Simulation summary

* GaAlN2 (P4/mmm), -2% uniaxial strain along [001]: HSE06@PBE calculated direct gap E_g,dir 3.308 eV
* 2H-SiC (P63mc), -0.8% biaxial strain in the (11-20) plane: GW (G0W0 from PBEsol) calculated direct gap E_g,dir 4.939 eV [experiment: unstrained SiC (cubic, F-43m): smallest direct gap = 6.0 eV (300 K)]